[rVV10] orthorhombic niobium molybdenum vanadium sulfide (Nb2MoVS8) (Pmm2): volume of the conventional unit cell (Z = 1) = 231.0 Å³, volume per atom = 19.25 Å³
[SevenNet-l3i5+D3(BJ) (machine-learned potential)] tetragonal HS (P41212): volume of the conventional unit cell (Z = 8) = 243.5 Å³, volume per atom = 15.22 Å³
[HSE06 hybrid DFT] trigonal NbTaSiC3 (P3m1): volume of the conventional unit cell = 76.58 Å³, number of formula units Z = 1
[SevenNet-l3i5 (machine-learned potential)] monoclinic intermetallic FePd2Ni (P2/m): volume of the conventional unit cell (4 atoms) = 54.66 Å³, volume per atom = 13.67 Å³
[PET-OMat-S (machine-learned potential)] orthorhombic intermetallic W3Cr5 (Cmm2): volume of the conventional unit cell = 216.5 Å³, number of atoms in the cell = 16
[HSEsol] clinopyroxene ZnCaGe2O6: volume of the conventional unit cell = 467.6 Å³, number of atoms in the cell = 40
[r2SCAN meta-GGA] orthorhombic lanthanum tantalum nitride (LaTa4N6) (Cmcm): volume of the conventional unit cell = 516.6 Å³, number of atoms in the cell = 44, volume per atom = 11.74 Å³
[r2SCAN meta-GGA] Mn6In3GaAl2 (Cm): volume of the conventional unit cell = 390.4 Å³, number of atoms in the cell = 24, volume per atom = 16.27 Å³
[r²SCAN+rVV10] β-silver aluminium oxide: volume of the conventional unit cell = 201.3 Å³, number of formula units Z = 4
[r2SCAN meta-GGA] rhombohedral iron copper antimonide (FeCuSb) (R3m): volume of the conventional unit cell (hexagonal axes) = 300.1 Å³, number of formula units Z = 6
[GGA-PBEsol] tetragonal intermetallic Pd5Zn (P4/mmm): volume of the conventional unit cell (Z = 1) = 85.58 Å³
[GGA-PBE] trigonal tungsten molybdenum nitride (WMoN2) (P-3m1): volume of the conventional unit cell (4 atoms) = 40.54 Å³